formula, space group, theory, result
Mg3ZnCd2S4Se2, P1, DFT-HSE06, unit-cell volume (12 atoms) 289.6 Å³
rhombohedral Pt3Pd, No. 166, MACE-MPA-0 (machine-learned potential), "conventional cell volume (hexagonal axes, Z = 3) 187.2 Å³"
La15Ni9O32, P1, r2SCAN+U, unit-cell volume (56 atoms) 755.4 Å³
hexagonal TaTiC2, No. 186, DFT-PBEsol, unit-cell volume 95.91 Å³; number of formula units Z 2
hexagonal ScLuAl2O6, No. 187, DFT-PBEsol, cell volume (10 atoms) 117.5 Å³
tetragonal Nb2BaNa2O7, No. 139, MACE-MPA-0 (machine-learned potential), cell volume (24 atoms) 335.0 Å³
orthorhombic ZrY2GeTe6, No. 43, r2SCAN+rVV10, unit cell volume 2628 Å³; number of formula units Z 8
V2CAs, P63/mmc, DFT-r2SCAN, volume of the unit cell (8 atoms) 94.40 Å³
rhombohedral Pt3Ru2, No. 166, DFT-r2SCAN, conventional cell volume (hexagonal axes) 219.1 Å³; number of atoms in the cell 15; volume per atom 14.61 Å³
orthorhombic Al3ScLa2O9, No. 65, MACE-MPA-0 (machine-learned potential), cell volume (30 atoms) 318.4 Å³
rhombohedral AgAu, No. 166, MACE-MPA-0 (machine-learned potential), cell volume (hexagonal axes) 107.7 Å³; number of atoms in the cell 6; volume per atom 17.95 Å³
cubic UHf3N4, No. 221, DFT (LDA), unit cell volume 94.30 Å³; number of formula units Z 1; volume per atom 11.79 Å³